DFT results

Compound	Symmetry	System	Method	Remark	Result
MgCrSe2	P4/mmm	-	HSE06	-	computed energy gap 0.00 eV
rhombohedral K4ZnAs2	R-3m, #166	O_As, in the growth that favours it most	r²SCAN+rVV10 with HSE06 band edges	further charges may be stable	charge-state +1 formation energy (EF at the VB maximum) -0.25 eV; charge-state -1 formation energy (EF at the VB maximum) 2.98 eV
tetragonal Cu4AuZn8	I4/mmm, #139	-	r2SCAN	-	Im ε_inter at ħω = 3 eV 9.7; Im ε_inter at ħω = 5 eV 5.0
triclinic C16H4Cl4N4	P-1, #2	+1% biaxial strain in the (010) plane, other dimensions held	PBEsol0	-	computed minimum direct energy gap 2.993 eV